Simulation summary

Task: estimate the r2SCAN result for C2H16B9N [P21].
Answer: r²SCAN bandgap excluding SOC 3.85 eV